Calculated properties

Calculations on cubic thorium pyrophosphate with r2SCAN yield a bulk over shear modulus of 3.78, a longitudinal sound speed of 6.43 km/s, a transverse sound speed of 2.85 km/s, a mean sound speed of 3.21 km/s, a Debye temperature of 364 K and a minimum lattice thermal conductivity of 0.98 W/(m K). With r2SCAN+U, we obtain for PbMnO(BO3) (Pnma) a bulk over shear modulus of 2.06, a longitudinal sound speed of 4.09 km/s, a transverse sound speed of 2.22 km/s, a mean sound speed of 2.48 km/s, a Debye temperature of 318 K and a minimum lattice thermal conductivity of 0.88 W/(m K). With r2SCAN+rVV10, we obtain for InNb4Te4Se4 (R3m) a bulk over shear modulus of 3.31, a longitudinal sound speed of 3.54 km/s, a transverse sound speed of 1.64 km/s, a mean sound speed of 1.85 km/s, a Debye temperature of 185 K and a minimum lattice thermal conductivity of 0.43 W/(m K). With r2SCAN, we obtain for VWMo intermetallic (C2/m) (remark: metallic, and in good metals electrons carry most of the heat) a bulk over shear modulus of 2.51, a longitudinal sound speed of 5.73 km/s, a transverse sound speed of 2.92 km/s, a mean sound speed of 3.27 km/s, a Debye temperature of 396 K and a minimum lattice thermal conductivity of 1.1 W/(m K).